Computed values

Within PET-OMat-S (machine-learned potential), orthorhombic LaYO3 in Pnma is found to have a cell volume (20 atoms) of 309.2 Å³ and a volume per atom of 15.46 Å³.

Within GGA-PBEsol, FeY₂KO₆ in R3̄ is found to have a cell volume (hexagonal axes, Z = 3) of 412.9 Å³ and a volume per atom of 13.76 Å³.